DFT results

compound & space group & functional & remark & result \\
\hline
orthorhombic Ba$_{2}$SrAg & Pnma, orthorhombic & MACE-MPA-0 (machine-learned potential) & - & volume of the conventional unit cell 752.2 Å³; number of formula units Z 4 \\
triclinic CaGa$_{2}$S$_{3}$Se & P1, triclinic & SevenNet-l3i5 (machine-learned potential) & - & volume of the conventional unit cell (7 atoms) 176.1 Å³ \\
Zn2AlSi2N5 & P21 & PBE & - & unit cell volume (Z = 2) 211.8 Å³ \\
trigonal Ga$_{2}$PAs & P3m1, trigonal & PBE & - & volume of the conventional unit cell 88.95 Å³; number of atoms in the cell 4; volume per atom 22.24 Å³ \\
triclinic Mg$_{8}$HgCd$_{15}$Se$_{16}$S$_{8}$ & P1, triclinic & HSEsol & - & cell volume V (Z = 1) 1248 Å³; volume per atom 25.99 Å³ \\
rhombohedral K$_{2}$TlAsCl$_{6}$ & R3, rhombohedral & LDA & - & conventional cell volume (hexagonal axes, 30 atoms) 871.0 Å³; volume per atom 29.03 Å³ \\
orthorhombic NaLiPo$_{2}$Se$_{2}$S$_{2}$ & F222, orthorhombic & PBEsol & - & unit cell volume 772.2 Å³; number of formula units Z 4 \\
In6WO12 & R-3 & MACE-MPA-0 (machine-learned potential) & - & volume of the unit cell (hexagonal axes, 57 atoms) 733.9 Å³ \\
tetragonal Rb & I4/mmm, tetragonal & PBEsol+D3(BJ) & - & volume of the unit cell 157.5 Å³; number of atoms in the cell 2; volume per atom 78.75 Å³ \\
orthorhombic Cu$_{12}$AlAg$_{3}$ & Immm, orthorhombic & PET-OMAD-S (machine-learned potential) & - & volume of the unit cell 401.6 Å³; number of atoms in the cell 32 \\
rhombohedral Ca$_{4}$RhAu$_{2}$ & R-3m, rhombohedral & r²SCAN & - & unit cell volume (hexagonal axes) 532.4 Å³; number of formula units Z 3 \\
hexagonal Ag$_{3}$F$_{4}$ & P6$_{3}$/m, hexagonal & r²SCAN & - & cell volume V 214.5 Å³; number of atoms in the cell 14 \\
Sn2Si4GeC & Pm & PET-OMat-S (machine-learned potential) & - & unit cell volume (8 atoms) 170.5 Å³; volume per atom 21.32 Å³ \\
rhombohedral Bi$_{2}$AsS & R-3m, rhombohedral & optB88-vdW & - & volume of the unit cell (hexagonal axes) 327.9 Å³; number of formula units Z 3 \\
orthorhombic Rh$_{2}$Ir$_{3}$Pt$_{3}$ & C222, orthorhombic & SCAN+rVV10 & - & volume of the unit cell 222.7 Å³; number of formula units Z 2 \\
tetragonal AgLu$_{2}$Ge$_{2}$ & P4/mbm, tetragonal & PBEsol & - & cell volume 197.5 Å³; number of formula units Z 2 \\
Hf3PtC2 & C2/m & r²SCAN & - & unit cell volume (Z = 6) 528.8 Å³ \\
monoclinic CoTeO$_{4}$ & P2$_{1}$/c, monoclinic & r²SCAN & - & unit cell volume 132.8 Å³; number of formula units Z 2 \\
orthorhombic Au$_{7}$AgCoSn$_{3}$ & Imm2, orthorhombic & PET-OMat-S (machine-learned potential) & - & cell volume V (24 atoms) 451.1 Å³ \\
cubic Mn$_{4}$N & Pm-3m, cubic & r²SCAN & doubtful & cell volume V 63.53 Å³; number of atoms in the cell 5; volume per atom 12.71 Å³ \\
In3GaP4 & P-43m & r²SCAN & - & cell volume 194.7 Å³; number of formula units Z 1; volume per atom 24.33 Å³ \\
orthorhombic B$_{4}$NP$_{2}$As & Pmm2, orthorhombic & r²SCAN & - & unit cell volume (8 atoms) 85.10 Å³ \\
orthorhombic Cu$_{5}$Ag$_{5}$Sn$_{2}$ & Pmmm, orthorhombic & SevenNet-0 (machine-learned potential) & - & volume of the conventional unit cell (12 atoms) 196.7 Å³ \\
Ti4Nb3Pt2 & P-3m1 & PBEsol & - & unit cell volume 142.3 Å³; number of atoms in the cell 9 \\